DFT results

formula; symmetry; system; functional; result
Mn11CoP23N; P1; -; DFT-r2SCAN; "density ρ 4.78 g/cm3; decomposition energy (negative if stable) 94 meV atom⁻¹; cohesive energy (E_coh) 3.79 eV per atom; electronic DOS g(E_F) 0.12 per eV per atom"
WMo3Se8; P-6m2; -; r2SCAN + spin-orbit coupling; "VB spin splitting 0.00 meV; conduction-band spin splitting Δ_c 17 meV"
La8ZnIn2; C2/m; -; DFT-r2SCAN; "n(La 5d) per atom summed over filled states 2.3; occupied La 5d band center relative to the Fermi level -1.16 eV; n(La 4f) per atom summed over filled states 0.1; occupied La 4f band center relative to the Fermi level -0.77 eV; n(Zn 3d) per atom summed over filled states 9.9; occupied Zn 3d band center relative to the Fermi level -7.22 eV"
Zr2VN; Immm; -; DFT-r2SCAN; "electron-phonon coupling constant λ 0.600; average distance an electron travels between collisions at 300 K 2.411 nm"
Cs2PdICl3; Amm2; -; r2SCAN+rVV10; "conduction-band density-of-states effective mass 1.9 m₀; conduction-band effective DOS at 300 K 6.8e+19 cm^-3; splitting between the lowest and second-lowest conduction bands 3.36 eV; effective hole mass 3.6 m₀; valence band DOS mass 5.3 m₀; valence-band effective DOS at 300 K 3.1e+20 cm^-3"
MgCdSnS3; P3m1; -; DFT-r2SCAN; lowest optical phonon frequency at Γ (imaginary shown as negative) 56.15 cm-1
NaMoAl2F6; Fm-3m; -; r2SCAN+rVV10; net magnetic moment μ 0.30 Bohr magnetons per atom
film of Fm-3m Li2Se(110) on I-42m Cu2CdGeTe4(110), fit 2; -; -; r2SCAN+rVV10; "ideal work of separation (W_sep) 0.607 J/m^2; shortest distance across the interface 2.35 angstrom; dipole-induced potential shift at the interface -0.192 eV"
Ti2InN MAX phase; -; Ag_Ti, 1 in 16; DFT-r2SCAN; substitution energy 3.08 eV
MnTc2O8; C2/m; -; r2SCAN+rVV10; "AFM–PM transition temperature T_N 19 K; mean-field estimate of the ordering temperature 63 K; Curie–Weiss temperature -95 K; magnon bandwidth 8.2 meV; maximum spin-wave velocity 6.1 km/s"
Pu2TcIn; P4/mmm; -; DFT-r2SCAN; "principal EFG component V_zz at the Tc site 9.89 ×10²¹ V/m²; electric field gradient asymmetry η at the technetium nucleus 0.00; Tc quadrupolar coupling magnitude 30.8 MHz; highest Tc NQR frequency 5.14 MHz; principal EFG component V_zz at the In site -14.6 ×10²¹ V/m²; electric field gradient asymmetry η at the indium nucleus 0.00"
HfMn2Cu; P4/mmm; -; PET-OMat-S (machine-learned potential); average volume per atom 14.5 Å^3/atom